Computed values

[TM] triclinic In2GeS5 (P1, #1): electron effective mass m* = 0.31 m_e